| Crystal | Symmetry | Functional | Result |
|---|---|---|---|
| cubic BaSrHf₂O₆ | #225 | DFT (PBEsol) | cell volume 562.0 Å³; number of formula units Z 4; volume per atom 14.05 Å³ |
| hexagonal CuZn₂Ga | #194 | SOGGA | cell volume (8 atoms) 112.8 Å³ |
| monoclinic Hf₇Sn₃O₂₀ | #7 | r²SCANh | unit-cell volume 694.8 Å³; number of atoms in the cell 60; volume per atom 11.58 Å³ |
| monoclinic magnesium telluride | #8 | PET-OMat-S (machine-learned potential) | cell volume (12 atoms) 414.3 Å³; volume per atom 34.53 Å³ |
| cubic Be₃VO₄ | #221 | DFT (r2SCAN) | unit cell volume (8 atoms) 59.21 Å³ |
| Hf4AuZn | C2/m | PW91 | unit cell volume (Z = 2) 242.6 Å³ |
| monoclinic ordered Sn₀.₄Ge₀.₆Se₀.₂Te₀.₈ | #8 | PET-MAD-S 1.6 (machine-learned potential) | cell volume (20 atoms) 594.8 Å³ |
| orthorhombic TaMo₂Pt | #40 | PET-MAD-S 1.6 (machine-learned potential) | volume of the conventional unit cell (16 atoms) 256.2 Å³ |
| CsNaMnAs2O6 | P21 | r²SCAN+U | unit-cell volume (22 atoms) 405.5 Å³ |
| monoclinic La₂Ru₂Sn₂N | #12 | DFT (r2SCAN) | cell volume (Z = 2) 305.2 Å³ |
| SrZrN2 | R-3m | PET-MAD-S 1.6 (machine-learned potential) | cell volume (hexagonal axes, 12 atoms) 174.5 Å³ |
| Ti2Ta2Se7Te | Pm | r²SCAN+D3(BJ) | cell volume V 271.9 Å³; number of formula units Z 1 |
| orthorhombic La₅Co₂Te₂ | #63 | r²SCAN+rVV10 | conventional cell volume 1041 Å³; number of formula units Z 4 |
| monoclinic ordered Cs₀.₇₅Rb₁.₂₅Te | #6 | DFT (r2SCAN) | unit cell volume (12 atoms) 594.8 Å³ |
| tetragonal Y₂NiIn | #123 | MACE-MPA-0 (machine-learned potential) | cell volume V 92.29 Å³; number of atoms in the cell 4 |
| orthorhombic iridium sesquisulfide | #60 | PET-OMat (a learned potential that was trained on PBE), at its own relaxed structure and not DFT's | unit cell volume (20 atoms) 321.2 Å³; volume per atom 16.06 Å³ |